Simulation summary

At the r2SCAN level, La2GdScRuI5 (P1, no. 1) shows a unit cell volume (Z = 4) of 1462 Å³.
At the CHGNet 0.3.0 (machine-learned potential) level, Cd2Mn3O8 (C2/m) shows a volume of the conventional unit cell of 310.5 Å³, a number of formula units Z of 2 and a volume per atom of 11.94 Å³.
At the r2SCAN level, ZrC (P63/mmc, no. 194) shows a cell volume V of 107.9 Å³ and a number of formula units Z of 4.
At the r2SCAN level, ZnScCrS4 (Imma, no. 74) shows a cell volume V of 538.7 Å³ and a number of atoms in the cell of 28.
At the PET-OMat-S (machine-learned potential) level, sulvanite NbCu3Te4 shows a conventional cell volume (8 atoms) of 213.8 Å³.
At the rigid-ion Morse (force field) level, hexagonal GeO2 shows a volume of the unit cell of 149.5 Å³, a number of formula units Z of 3 and a volume per atom of 16.61 Å³.
At the HSE06 level, Ag2CdSiSe2S2 (Pc, no. 7) shows a conventional cell volume (Z = 2) of 388.0 Å³.
According to r2SCAN+rVV10, 3C-GeC has a unit cell volume of 94.93 Å³ and a number of atoms in the cell of 8.
At the HISS level, MoRu2Cu (P4/mmm, no. 123) shows a unit-cell volume (Z = 1) of 53.64 Å³ and a volume per atom of 13.41 Å³.
At the EAM (force field) level, CoCuAl2 (Cmme, no. 67) (remark: doubtful: it relaxed to a cell whose proportions differ from the given one's by over 8%) shows a volume of the unit cell of 226.9 Å³, a number of atoms in the cell of 16 and a volume per atom of 14.18 Å³.
According to r2SCAN, YHfN2 (R-3m, no. 166) has a volume of the conventional unit cell (hexagonal axes) of 154.1 Å³ and a number of formula units Z of 3.
According to r2SCAN+rVV10, CdGa2Se4 (R3) has a unit-cell volume (hexagonal axes, Z = 9) of 1710 Å³ and a volume per atom of 27.14 Å³.
According to PBE, CrMn2BSi (I4/mcm, no. 140) has a volume of the unit cell (20 atoms) of 223.8 Å³.
At the PET-MAD-S 1.6 (machine-learned potential) level, Ga2GeS (I-42d) shows a cell volume of 353.9 Å³ and a number of formula units Z of 4.
According to PBEsol, TiMo2NbO8 (Immm, no. 71) has a unit cell volume of 263.6 Å³ and a number of atoms in the cell of 24.
According to r2SCAN+U, CuWO4 (C2/c, no. 15) has a unit cell volume (24 atoms) of 450.7 Å³.